[r²SCAN] Sr2RhPd4Sn3 in P-4m2: bare conduction-electron plasma energy E_p = 4.23 eV, lowest principal unscreened plasma frequency = 2.83 eV, energy of the lowest-lying plasmon = 12.20 eV, quasi-static Q_LSPR (−ε_1/ε_2) at 633 nm = 0.64, solar-weighted absorptance of an optically thick sample = 36 %, visible light transmission (VLT) through a 10 nm film = 39 %
[HSE] La2PbTiO6 in R3: onset of the high-absorption region (α ≥ 10/μm) = 3.838 eV, reflectance at 589 nm = 14.11 %, index of refraction at 589 nm = 2.204, extinction coefficient at 589 nm = 0.000, index of refraction at 193 nm = 2.412, extinction coefficient at 193 nm = 1.002